Calculated properties

Compound, Symmetry, Functional, Modulus of rigidity (G) [GPa], Modulus of elasticity [GPa]
Mo4K3O12, "Im-3m, #229", DFT (r2SCAN), 134, 332